Simulation summary

Pd₂Te₃ (P3̄m1)
functional: PBEsol
cell volume V (10 atoms): 227.2 Å³
volume per atom: 22.72 Å³

NaGaF₄ (C2/m)
functional: r2SCAN
unit cell volume (Z = 6): 532.8 Å³
volume per atom: 14.80 Å³

Sc₂Ni₁₂P₇ (P6̄)
functional: PBE
unit cell volume (21 atoms): 250.7 Å³
volume per atom: 11.94 Å³

Zr₅W₂ (R3̄m)
functional: PBEsol
unit cell volume (hexagonal axes, Z = 3): 417.0 Å³

Sr₄Ni₈GaSiGe₂ (Pm)
functional: r2SCAN
volume of the unit cell (16 atoms): 303.0 Å³

TbMn₆Ge₆ (P6/mmm)
functional: r2SCAN
conventional cell volume: 189.7 Å³
number of atoms in the cell: 13

Hf₂NiZnN (P4/nmm)
functional: SevenNet-0 (machine-learned potential)
unit cell volume: 138.4 Å³
number of atoms in the cell: 10
volume per atom: 13.84 Å³

AgCuIn₂ (Pmm2)
functional: MACE-MPA-0 (machine-learned potential)
volume of the unit cell: 81.08 Å³
number of atoms in the cell: 4
volume per atom: 20.27 Å³

Cu₃Al (P2₁/m)
functional: PBEsol
unit cell volume (8 atoms): 97.18 Å³

Na₂Pb₂O₅ (Cmcm)
functional: r2SCAN
conventional cell volume (Z = 4): 491.4 Å³

IrO₂ (P3̄m1)
functional: PBEsol
cell volume V: 38.40 Å³
number of formula units Z: 1
volume per atom: 12.80 Å³

Yb2MoN4 (Fd-3m)
functional: r2SCAN
conventional cell volume (Z = 8): 759.9 Å³

MgGaB₄ (P6/mmm)
functional: PET-MAD-S 1.6 (machine-learned potential)
unit cell volume (Z = 1): 55.59 Å³
volume per atom: 9.266 Å³

Rb₄Li₄SeSTe₂ (I4mm)
functional: vdW-DF-cx
unit cell volume: 678.4 Å³
number of formula units Z: 2
volume per atom: 28.27 Å³

Y₂AlGe₂ (Immm)
functional: LDA
unit-cell volume: 202.2 Å³
number of formula units Z: 2

Zr₄Rh₄Sb₃As (P4̄3m)
functional: HSE06
unit cell volume: 239.8 Å³
number of formula units Z: 1

Ti₃N₄ (P6₃/m)
functional: PBE
volume of the conventional unit cell (14 atoms): 195.9 Å³

Sr2GaSbO6 (R-3)
functional: r2SCAN
cell volume V (hexagonal axes, 30 atoms): 366.0 Å³

Hf3CO2 (I4/mmm)
functional: BEEF-vdW
cell volume V (Z = 2): 147.3 Å³

Zr₃Cu₃SiGe₂ (P6̄2m)
functional: r²SCAN+D3(BJ)
volume of the unit cell: 141.2 Å³
number of atoms in the cell: 9

Mg₂Au₃Sn (P4/mmm)
functional: r2SCAN
conventional cell volume (6 atoms): 113.0 Å³

LiCoV₄O₈ (F4̄3m)
functional: r2SCAN
cell volume V (56 atoms): 567.8 Å³

Li₂MnTi₃O₈ (P31c)
functional: r²SCAN+U
unit cell volume (Z = 2): 299.0 Å³
volume per atom: 10.68 Å³

BaZn2Ni (R3m)
functional: PBEsol
cell volume V (hexagonal axes): 260.9 Å³
number of atoms in the cell: 12

Cd₃Hg₂S₄Se (I4̄m2)
functional: Stillinger-Weber (force field)
cell volume: 510.6 Å³
number of formula units Z: 2

orthorhombic LiInS₂
functional: PET-OMat-S (machine-learned potential)
conventional cell volume (16 atoms): 374.1 Å³

SrCaSSe (R3m)
functional: MACE-MPA-0 (machine-learned potential)
volume of the conventional unit cell (hexagonal axes, 12 atoms): 326.4 Å³

CuSnTaS₅ (P2₁/m)
functional: r2SCAN
unit cell volume: 353.8 Å³
number of formula units Z: 2

RuAl₂ (I4/mmm)
functional: PBEsol
unit cell volume: 82.07 Å³
number of formula units Z: 2

TiTe (P-6m2)
functional: PBEsol
conventional cell volume: 40.81 Å³
number of formula units Z: 1
volume per atom: 20.41 Å³

LaBi₃O₄S₂ (Amm2)
functional: r2SCAN
cell volume (Z = 2): 364.0 Å³
volume per atom: 18.20 Å³

ScAl₄As₅ (I4̄)
functional: r2SCAN
conventional cell volume (20 atoms): 479.3 Å³
volume per atom: 23.97 Å³